r2SCAN predicts that SrPrCuSe2S [Cmcm] has a mh* along a of 0.83 m_e, a hole effective mass along the c axis of 1.2 m_e and a b-axis hole effective mass of 1.4 m_e.
r²SCAN+rVV10 predicts that BiDyTl2S4 [P2/m, #10] has a hole effective mass at 3° from the c* axis of 0.29 m_e, a hole effective mass mh* at 3° from [100] of 0.61 m_e and a b-axis hole effective mass of 0.67 m_e.
r2SCAN gives La2WO4(TeO3)2 [C2/c] a hole mass mh at 5 degrees from [101] of 2.1 m_e, a hole mass mh at 9 degrees from [10−1] of 14 m_e and a b-axis hole effective mass of 15 m_e.
r2SCAN gives ZrCu3Cs2F12 [P2_1/m, #11] a b-axis hole effective mass of 25 m_e.
r²SCAN+rVV10 predicts that Ag2AtF·H2O [P2_1, #4] has a b-axis hole effective mass of 0.20 m_e, a hole effective mass mh* at 3° from [100] of 2.3 m_e and a hole effective mass at 3° from the c* axis of 8.8 m_e.
r2SCAN gives CsMgH3 [R-3m] a basal-plane hole effective mass of 1.7 m_e and a hole effective mass along the c axis of 0.86 m_e.
r²SCAN+rVV10 gives PuCaNa2Br8 [P2/m, #10] a hole mass mh at 12 degrees from [101] of 7.9 m_e and a hole mass mh at 8 degrees from [10−1] of 9.5 m_e.
r²SCAN+rVV10 gives C8H8O6Zn [C2/c, #15] a b-axis hole effective mass of 4.3 m_e, a hole effective mass mh* at 5° from [100] of 25 m_e and a hole effective mass at 5° from the c* axis of 44 m_e.